Calculated properties

rev-vdW-DF2 gives AsTe4Ti (space group P2/m) a reflectivity at 589 nm of 42.88 %, a refractive index at a wavelength of 589 nm of 3.369, an imaginary part of the refractive index at 589 nm of 2.122, a refractive index at a wavelength of 193 nm of 1.537 and an imaginary part of the refractive index at 193 nm of 1.266.
LAK predicts that RuNiCu5Al (space group Pmm2) has a reflectivity at 589 nm of 61.22 %, a refractive index at a wavelength of 589 nm of 3.192, an imaginary part of the refractive index at 589 nm of 3.918, a refractive index at a wavelength of 193 nm of 1.450 and an imaginary part of the refractive index at 193 nm of 1.913.
r2SCAN meta-GGA predicts that AgIn5Ni3 (space group I-4m2) (in the Au3AgIn5 lattice) has a reflectivity at 589 nm of 65.96 %, a refractive index at a wavelength of 589 nm of 2.590, an imaginary part of the refractive index at 589 nm of 4.189, a refractive index at a wavelength of 193 nm of 0.645 and an imaginary part of the refractive index at 193 nm of 1.615.
MS1 predicts that In5LuRh (space group P4/mmm) has a reflectivity at 589 nm of 59.51 %, a refractive index at a wavelength of 589 nm of 3.236, an imaginary part of the refractive index at 589 nm of 3.745, a refractive index at a wavelength of 193 nm of 1.154 and an imaginary part of the refractive index at 193 nm of 2.232.